Within r2SCAN, Zr2Ir5AlB2 in P4/mbm is found to have a shortest Ir–B bond length of 2.24 Å, a shortest Zr–B bond length of 2.62 Å and a shortest Ir–Al bond length of 2.64 Å. BiP2O7 in P21 was studied in r2SCAN, where its shortest P–O bond length equals 1.52 Å and its shortest Bi–O bond length equals 2.22 Å. Within r2SCAN, V3AlC in Cmcm is found to have a shortest V–C bond length of 1.99 Å and a shortest V–Al bond length of 2.59 Å. Within r2SCAN, Th₈HfS₁₇ (thorium hafnium sulfide) in #12 is found to have a shortest Hf–S bond length of 2.48 Å and a shortest Th–S bond length of 2.80 Å.